KBi$_2$SbO$_6$ (R3) was studied in DFT-r2SCAN, where its mean atomic volume equals 15.8 Å3/atom.

Ti$_3$FeAl$_3$Ge$_2$ (P$\bar{6}$2m) was studied in DFT-r2SCAN, where its bulk modulus K equals 125 GPa.

NiPt$_2$Ag (R3m) was studied in DFT-r2SCAN, where its Ni-projected spin moment magnitude from a calculation with spin-orbit coupling equals 1.09 Bohr magnetons, its Pt-projected spin moment magnitude from a calculation with spin-orbit coupling equals 0.17 Bohr magnetons and its total m$_s$ (with SOC) equals 1.36 μB per formula unit.

Within optB86b-vdW, Hf$_2$ZrTiN$_4$ (Pmm2) (remark: doubtful: it includes the strain energy of another functional's geometry) is found to have a formation energy of -1.96 eV per atom.

Within r2SCAN+rVV10, Tl$_2$TaBr$_4$Cl$_2$ (C2/m) is found to have a NN Ta–Cl separation of 2.34 Å, a NN Ta–Br separation of 2.60 Å and a NN Tl–Br separation of 3.32 Å.

Ca$_2$EuV$_2$O$_8$ (R$\bar{3}$m) was studied in DFT-r2SCAN, where its effective mass of electrons equals 2.10 mₑ.

Within r2SCAN with spin–orbit coupling, Na$_2$TiWO$_6$ (P4mm) is found to have a r²SCAN energy gap with spin-orbit interaction of 1.93 eV.

Within GAM, ZrGeO$_4$ (Cmmm) ((001) biaxial strain, ε$_∥$ = +3%, ε$_⊥$ = 0) is found to have a softest optical mode frequency at q = 0 (negative if unstable) of 121.5 cm^-1.